Calculated properties

crystal  symmetry  theory  result  experiment
Ge₃N₄  I4̄3d  r2SCAN meta-GGA  electron Frohlich coupling 0.641; electron polaron binding 50 meV; electron polaron mass 0.25 m_e; mean longitudinal polar phonon 78 meV  -
ZnSe₂O₅  Pbcn  r2SCAN meta-GGA  energy of formation -1.02 eV/atom  formation enthalpy -888.3 kJ/mol (single crystal, 298.15 K, solution calorimetry)